Calculated properties

Formula & Symmetry & Functional & Result \\
\hline
ZnSnPAs & I212121 & MACE-MPA-0 (machine-learned potential) & conventional cell volume 394.9 Å³; number of atoms in the cell 16 \\
CuFeSc2O6 & Pmmn & r²SCAN+U & conventional cell volume (Z = 2) 220.4 Å³ \\
AlV$_{3}$ & #65 & PBEsol & conventional cell volume (8 atoms) 107.7 Å³; volume per atom 13.46 Å³ \\
Ga2AlSb3 & P3m1 & PET-OMat-S+D3(BJ) (machine-learned potential) & conventional cell volume 173.5 Å³; number of atoms in the cell 6 \\